DFT results

crystal & symmetry & method & nearest neighbours (Ni–Se) [Å] & nearest neighbours (Ni–In) [Å] \\
\hline
Ni2InSe3 & P-3m1 & DFT (r2SCAN) & 2.35 & 2.75 \\